Computed values

| compound | space group | theory | unit-cell volume [Å³] | number of formula units Z |
|---|---|---|---|---|
| ScBN2 | P-6m2 | rev-vdW-DF2 | 56.78 | 1 |